First-principles data

We ran DFT-r2SCAN on Ta3NbRu (space group C2/m) and found that its average atomic basin volume of tantalum from Bader analysis is 16.6 Å^3, its average atomic basin volume of niobium from Bader analysis is 16.2 Å^3 and its average atomic basin volume of ruthenium from Bader analysis is 19.2 Å^3.

When Fr3SiSe3 (space group C2/m) is calculated with r2SCAN+rVV10, the distance between the nearest silicon and selenium atoms is 2.30 Å and the distance between the nearest francium and selenium atoms is 3.57 Å.

When Ti2CTe2 (space group P-3m1) is calculated with r2SCAN+rVV10, the density of states at the Fermi energy is 0.84 per eV per atom.

We ran r2SCAN+U on Fe2YbO4 (space group C2/m) and found that its reflectivity at 450 nm is 13 %, its reflectivity at 550 nm is 13 %, its reflectivity at 633 nm is 14 % and its reflectivity at 650 nm is 14 %.

When TcP3 (space group Pnma) is calculated with DFT-r2SCAN, the bulk/shear modulus ratio is 1.28, the P-wave velocity V_P is 8.19 km/s, the v_t is 5.07 km/s, the average acoustic velocity is 5.60 km/s, the Θ_D is 669 K and the κ_min is 1.6 W/(m·K).

When glassy Si0.51Al0.49O1.46N0.2 is calculated with r2SCAN+rVV10 (remark: a learned potential made the glass; this method failed its lab check; its conductivities tend to be low), the Allen–Feldman (AF) thermal conductivity at room temperature is 1.10 W/(m·K) and the thermal diffusivity a (T = 300 K) is 0.533 mm²/s.

We ran r2SCAN+rVV10 on Cs4AsF (space group C2/c) and found that its CBM effective mass is 0.23 m₀.

When Y4PdS2 (space group Cmcm) is calculated with DFT-r2SCAN, the density of states at the Fermi energy is 0.50 per eV per atom.

When Y6RbC2Br12 (space group P-1) is calculated with r2SCAN+rVV10, the principal EFG component V_zz at the Rb site is -1.94 ×10²¹ V/m², the asymmetry parameter η of the Rb EFG tensor is 0.34, the absolute value of the nuclear quadrupole coupling constant of rubidium is 6.27 MHz, the highest Rb NQR frequency is 3.20 MHz, the principal EFG component V_zz at the C site is -1.79 ×10²¹ V/m² and the asymmetry parameter η of the C EFG tensor is 0.03.

When a Cd-on-Cs antisite defect (CdCs) in CdCsAsSe3 (space group P21/c) (in the growth limit that most favours this defect) is calculated with r2SCAN+rVV10 with HSE06 band edges, the formation energy at the VBM for charge state +1 is 0.56 eV, the formation energy at the VBM for charge state 0 is 2.15 eV and the formation energy at the VBM for charge state -1 is 3.82 eV.

When WTa (space group Fd-3m) is calculated with DFT (LDA), the softest optical mode frequency at q = 0 (negative if unstable) is 167.4 1/cm.

When tetragonal europium orthovanadate (space group I41/amd) is calculated with DFT-HSE06, the electronic contribution to the dielectric constant is 3.89, the real part of the refractive index is 1.97, the Δn is 0.209, the normal-incidence reflectance below the band gap is 0.107 and the electronic polarizability α_e is 9.78 Å³ per formula unit.